C10H14Cl2CoN2O2 (P-1)
functional: r2SCAN+rVV10 shifted to the HSE06 gap
refractive index at long wavelengths: 1.69
electronic permittivity: 2.86
refractive index at 589 nm: 1.71
birefringence at long wavelengths: 0.198
birefringence at 589 nm: 0.210
Abbe number: 46

Fe5Co (Cmmm, #65), in the Fe5Ir lattice
functional: r²SCAN
lowest optical phonon at the zone centre (negative if imaginary): 157.5 cm⁻¹

CaTl2Br4 (C2/m, #12)
functional: GGA-PBEsol
volume: 33.2 Å³/atom

LaLuNb2O8 (I-4, #82)
functional: HSE06+BSE
remark: doubtful
binding energy of the lowest direct exciton: 0.880 eV
energy of the lowest bright exciton: 5.047 eV
refractive index at 589 nm with excitons: 2.195

Ag7BiF12 (R-3, #148)
functional: r²SCAN
energy of formation: -1.41 eV/atom

EuScAs (I4/mmm, #139)
functional: r²SCAN
site moments (Eu): 6.97 μB
site moments (Sc): 0.43 μB
site moments (As): -0.10 μB

BeCN2 (I-42d, #122)
functional: r²SCAN
percent change of axes for 1 percent of volume (a): 0.53
percent change of axes for 1 percent of volume (c): -0.05

Sn3Si2C3 (Fmm2, #42)
functional: TM
energy of formation: 0.55 eV/atom

C22H20Ag2F6N4O6S2 (P-1, #2)
functional: r2SCAN+rVV10
hole density of states mass: 14 m_e
effective density of valence states at 300 K: 1.3e+21 per cm³
distance to the next valence band: 0.10 eV

Ti2Ta2C3 (C2/m, #12)
functional: r²SCAN
volume: 12.0 Å³/atom

CoPaF6 (R-3, #148)
functional: r2SCAN+U shifted to the HSE06 gap
onset of direct absorption at 1 per μm: 6.05 eV
theoretical onset above band gap: 2.95 eV
onset of direct absorption at 10 per μm: 6.12 eV
direct absorption at 589 nm: 0.00 per μm
efficiency of an ideal solar cell 0.5 μm thick by direct absorption: 0.0 %

BaLaCuSi3 (Fmmm, #69)
functional: r²SCAN
shear modulus: 53.6 GPa
Young's modulus: 130 GPa
Poisson ratio: 0.21
density: 5.04 g/cm³
hydrostatic bulk modulus: 73.7 GPa
universal anisotropy index: 0.10

Ba2Ca2BiAsO (I4mm, #107)
functional: r²SCAN
r2SCAN gap without the coupling: 0.68 eV

MgTa2N4 (Fd-3m)
functional: r²SCAN
energy of formation: -1.26 eV/atom

Ca3Si2P4 (P2_1/c, #14)
functional: HSE06 + spin-orbit coupling
undoped conductivity over relaxation time (best conducting, 900 K): 0.00083 ×10¹⁸ per Ω m s
undoped conductivity over relaxation time (second, 900 K): 0.00058 ×10¹⁸ per Ω m s
undoped conductivity over relaxation time (third, 900 K): 0.00045 ×10¹⁸ per Ω m s

HfNbSi2C4 (P3m1)
functional: GGA-PBEsol
density of states within about 0.2 eV of the Fermi level: 0.380 states/eV per atom

PuSeF (P2_1/m, #11)
functional: HSE
theoretical least direct gap: 1.93 eV

Lu2WO6 (C2/c, #15)
functional: r²SCAN
hole mass (along c): 0.87 m_e

Fe2CoSi (P4mm)
functional: r²SCAN
field gradient Vzz (Co): -4.25 ×10²¹ V/m²
field gradient's asymmetry (Co): 0.00
quadrupole coupling size (Co): 43.2 MHz
highest NQR line (Co): 9.26 MHz
field gradient Vzz (Si): -1.09 ×10²¹ V/m²
field gradient's asymmetry (Si): 0.00

GaAl4As5 (I-4m2)
functional: GFN1-xTB (tight binding)
elastic Debye temperature: 309.4 K

Cs8Pb7SnO12 (P1)
functional: HSE
energy of formation: -1.19 eV/atom

In2Si4O11 (P-1, #2)
functional: SCAN
remark: doubtful: it includes the strain energy of another functional's geometry
energy of formation: -2.51 eV/atom

RbNaSrCl4 (P2_1/m, #11)
functional: HSE
theoretical band gap: 6.04 eV

InVO4 (Cmcm, #63), -1.6% uniaxial deformation along [100]
functional: HSE06+BSE
binding energy of the lowest direct exciton: 1.086 eV
energy of the lowest bright exciton: 3.809 eV
refractive index at 589 nm with excitons: 2.096

ScW3B4 (Pmm2)
functional: r²SCAN
shear modulus: 207 GPa
Young's modulus: 497 GPa
Poisson ratio: 0.20
density: 12.3 g/cm³
hydrostatic bulk modulus: 274 GPa
universal anisotropy index: 0.16

Rb4CaCl6 (R-3c, #167)
functional: r2SCAN+rVV10
energy above hull: 0.0 meV/atom
cohesive energy: 3.67 eV/atom
density: 2.82 g/cm³

Mo2N/AlGaN2 (10-10) stack
functional: r²SCAN
interface energy: 1.77 J/m²

AgGa4Al3 (C2/m, #12)
functional: r²SCAN
resistivity times mean free path along worst axis: 9.40 ×10⁻¹⁶ Ω m²

cubic ZnS (100)/YCuS2 (101) interface, fit 2
functional: r2SCAN+rVV10
work of separation: 0.614 J/m²
shortest distance across: 2.17 Å
interface dipole: -0.0284 eV

Ca4AsP11 (P1), -1% biaxial strain in the (100) plane
functional: r²SCAN
static permittivity: 17.3

Nb6C5 on Si(001)
functional: r²SCAN
interface energy: 1.30 J/m²

Ba2CdZnO2S2 (P3m1, #156), (11-20) facet, d_slab = 8.2 Å
functional: GGA-PBEsol
surface ionization energy: 4.47 eV